Computed values

Calculations on Ag2SrTe2 [P-3m1] with AM05 yield a cell volume (Z = 1) of 143.6 Å³.

With DFT-PBEsol, we obtain for Au2Co4Mn2N [I4/mmm] a cell volume (Z = 2) of 207.1 Å³.

With DFT (r2SCAN), we obtain for CuS4TiV [Pmma] a cell volume of 490.3 Å³ and a number of atoms in the cell of 28.

Calculations on NbTi3C2 [Pm] with DFT (r2SCAN) yield a cell volume (6 atoms) of 80.54 Å³ and a volume per atom of 13.42 Å³.

Calculations on CsK3S2 [Fmmm] with DFT-PBEsol yield a cell volume of 1701 Å³ and a number of formula units Z of 8.

With r²SCAN+rVV10, we obtain for BaRh2Sb2 [Pnma] a cell volume of 489.8 Å³ and a number of atoms in the cell of 20.

With r²SCAN+rVV10, we obtain for H2Rb2SeTe [C2/m] a cell volume (Z = 4) of 649.2 Å³.

With DFT-PBEsol, we obtain for NZr3 [R-3c] a cell volume (hexagonal axes) of 424.0 Å³ and a number of atoms in the cell of 24.

With PET-OMAD-S (machine-learned potential), we obtain for stannite-type Ag2S4SnZn a cell volume (16 atoms) of 356.0 Å³.

Calculations on PtS3Se3Sn2 [P3m1] with HSE06+D3 yield a cell volume (Z = 1) of 208.8 Å³ and a volume per atom of 23.20 Å³.

Calculations on Ni3Pd2 [C2/m] with MACE-MPA-0 (machine-learned potential) yield a cell volume (Z = 2) of 128.4 Å³ and a volume per atom of 12.84 Å³.

With r²SCAN+rVV10, we obtain for 2H-S2V [P63/mmc] a cell volume (6 atoms) of 106.3 Å³.

With DFT (r2SCAN), we obtain for Ga3La3Pd2 [P-62m] a cell volume (Z = 1) of 191.2 Å³.

Calculations on GeMoV2 [Ama2] with PET-OMat-S (machine-learned potential) yield a cell volume of 225.0 Å³, a number of atoms in the cell of 16 and a volume per atom of 14.06 Å³.

With LAK, we obtain for LaLuAl2O6 [Imm2] a cell volume (20 atoms) of 213.4 Å³.

Calculations on B6W [Pnnm] with DFT-PBE yield a cell volume of 107.2 Å³ and a number of formula units Z of 2.

With PET-OMat-S (machine-learned potential), we obtain for NiAgCu2 [P4/mmm] a cell volume of 51.86 Å³ and a number of atoms in the cell of 4.

With DFT (LDA), we obtain for CsKPdBr4 [Pmmm] a cell volume (7 atoms) of 237.6 Å³ and a volume per atom of 33.94 Å³.

Calculations on MnSb2Ti5 [I4/mcm] with DFT (r2SCAN) yield a cell volume of 565.8 Å³ and a number of atoms in the cell of 32.

With DFT (r2SCAN), we obtain for AgAu2Zn3 [Cmmm] a cell volume of 187.1 Å³ and a number of atoms in the cell of 12.

With PET-OMAD-S+D3(BJ) (machine-learned potential), we obtain for BiSbTe3 [C2/m] a cell volume of 612.2 Å³ and a number of atoms in the cell of 20.

Calculations on alpha-TeO2 [P41212] with SevenNet-0 (machine-learned potential) yield a cell volume (12 atoms) of 189.8 Å³.

Calculations on Hf2(CN2)N2 [P-3m1] with DFT (r2SCAN) yield a cell volume of 86.03 Å³ and a number of atoms in the cell of 7.

Calculations on BBaBiS4 [C2/m] with SevenNet-0 (machine-learned potential) yield a cell volume of 721.8 Å³ and a number of atoms in the cell of 28.

Calculations on Al2GaInP4 [Pmm2] with DFT (r2SCAN) yield a cell volume of 173.2 Å³, a number of atoms in the cell of 8 and a volume per atom of 21.65 Å³.

With PET-MAD-S 1.6+D3(BJ) (machine-learned potential), we obtain for Ga5InSSe5 [Cm] a cell volume (Z = 2) of 591.7 Å³ and a volume per atom of 24.65 Å³.

Calculations on fcc Ir [Fm-3m] with DFT-PBE yield a cell volume (4 atoms) of 58.05 Å³ and a volume per atom of 14.51 Å³.

Calculations on Ag2SrZn [R3m] with DFT-PBEsol yield a cell volume (hexagonal axes, 12 atoms) of 282.4 Å³ and a volume per atom of 23.53 Å³.

Calculations on NdNi2As2 [P4/nmm] with DFT (r2SCAN) yield a cell volume (10 atoms) of 165.2 Å³ and a volume per atom of 16.52 Å³.

Calculations on Ga2Se5 [I4/m] with r²SCAN+rVV10 yield a cell volume (14 atoms) of 340.9 Å³ and a volume per atom of 24.35 Å³.

With DFT (r2SCAN), we obtain for Sr2CaAlO4F [Fmmm] a cell volume (72 atoms) of 964.1 Å³ and a volume per atom of 13.39 Å³.

Calculations on Br2I6NbTa [C2] with rVV10 yield a cell volume of 691.1 Å³ and a number of formula units Z of 2.